Simulation summary

[HSE06] Ca₃AlP₃ (space group Pnma), O substitutional on P, site 4c at 0.1 0.25 0.88: E(0/1+) - E_VBM = 1.54 eV, E_CBM - E(0/1+) = 0.02 eV
[r2SCAN+rVV10 with HSE06 band edges] Cd4TeSe3 (space group Pmm2), Li on Cd's site, site 1b at 0 0.5 0.04: E(1-/0) - E_VBM = 0.05 eV, E_CBM - E(1-/0) = 1.23 eV
[r2SCAN with HSE06 band edges] RbGaCr₂O₈ (space group C2/m), Ni substitutional on Ga: E(0/1+) - E_VBM = 1.14 eV, E_CBM - E(0/1+) = 2.62 eV, E(1-/0) - E_VBM = 1.75 eV, E_CBM - E(1-/0) = 2.01 eV
[r2SCAN with HSE06 band edges] RbHfF₅ (space group Cmce), Ta substitutional on Hf: E(0/1+) - E_VBM = 6.37 eV, E_CBM - E(0/1+) = 2.75 eV